{"compound": "LiSb3O8", "space_group": "P21/c, monoclinic", "method": "r2SCAN", "valence-band separation Ev1 − Ev2 [eV]": 0.18}
{"compound": "Rb2TlCu2Cl6", "space_group": "P-1", "method": "HSE06", "calculated Eg [eV]": 0.00}
{"compound": "BaNi3", "space_group": "P63/mmc, hexagonal", "method": "r2SCAN", "DOS at the Fermi level [per eV per atom]": 0.87}
{"compound": "Pd12Zn3In", "space_group": "P4/mmm, tetragonal", "method": "r2SCAN", "wavelength of the dip in reflectivity [nm]": 740, "R_min at the reflectivity dip [%]": 59}